Simulation summary

K$_{2}$SrMnV$_{2}$O$_{8}$ [P$\bar{3}$m1, #164] / HSE06 / calculated VBM–CBM gap: 4.3 eV
Ca$_{2}$IrZn$_{3}$ [P6$_{3}$/mmc, #194] / r2SCAN (remark: metallic, and in good metals electrons carry most of the heat) / B/G ratio: 2.28 / speed of longitudinal sound waves: 4.14 km/s / shear wave velocity: 2.18 km/s / Debye sound velocity v$_{D}$: 2.43 km/s / Debye temperature T$_{D}$: 274 K / minimum lattice contribution to the thermal conductivity: 0.67 W/(m K)
MgTi$_{2}$O$_{4}$ [P1, #1] / r2SCAN+U shifted to the HSE06 gap / calculated offset of the absorption onset above the band gap: 0.28 eV / photon energy at which the direct absorption coefficient reaches 10 μm⁻¹: 2.36 eV / direct contribution to the absorption coefficient at 589 nm: 3.2 per μm / ideal solar cell efficiency for a 0.5 μm thick absorber with direct absorption only: 22.2 %
strontium metatantalate (SrTa$_{2}$O$_{6}$) [C2/m, #12], mobile holes (h⁺) / r2SCAN + SOC / thermopower S with 1e+18 carriers/cm³ at 600 K: 803 μV K⁻¹ / thermopower S with 1e+19 carriers/cm³ at 600 K: 605 μV K⁻¹ / thermopower S with 1e+20 carriers/cm³ at 600 K: 408 μV K⁻¹ / thermopower S with 1e+21 carriers/cm³ at 600 K: 222 μV K⁻¹
LiBiTi$_{2}$O$_{6}$ [Pmm2, #25] / PBEsol / volume: 13 Å³/atom
Cd$_{2}$Sn$_{2}$As$_{3}$P [Fmm2, #42] / HSE06 (remark: doubtful: it includes the strain energy of another functional's geometry) / ΔE$_{mix}$ vs. P$\bar{4}$m2 CdSnAs$_{2}$ and P$\bar{4}$m2 CdSnP$_{2}$: 2.504 meV per atom
barium molybdate (BaMoO$_{4}$) [P2$_{1}$/m, #11] / r2SCAN / energy above hull (E$_{hull}$): 55 meV per atom / atomisation energy per atom: 5.88 eV atom⁻¹ / ρ$_{calc}$: 4.79 g cm⁻³; vs experiment: BaMoO4 (scheelite, I41/a): density 4.975 g/cm³
Ca$_{2}$RhPt$_{3}$Si$_{4}$ [P$\bar{4}$m2, #115] / r2SCAN / shear modulus: 62.1 GPa / E: 163 GPa / Poisson's ratio: 0.31 / ρ$_{calc}$: 8.58 g cm⁻³ / K: 145 GPa / Ranganathan–Ostoja-Starzewski anisotropy index: 0.08
RbCdIrCl6 [P312] / r2SCAN+rVV10 / valence-band hole effective mass within the ab plane: 5.8 m₀ / hole effective mass along the c axis: 11 m₀
pyrite-type platinum diarsenide, Se$_\text{As}$ / HSE06 (remark: further charges may be stable) / (+1/0) donor level above the valence band: 0.61 eV / (+1/0) donor level below the conduction band: 0.00 eV
Zr$_{12}$Zn$_{3}$Al [P4/mmm, #123] / r2SCAN / interband ε$_{2}$ averaged over 800–2500 nm: 52
LaZnSn [P6$_{3}$/mmc, #194] / HSE06 + SOC / intrinsic Seebeck coefficient at 300 K: -17 μV K⁻¹ / intrinsic Seebeck coefficient at 600 K: -30 μV K⁻¹ / intrinsic Seebeck coefficient at 900 K: -37 μV K⁻¹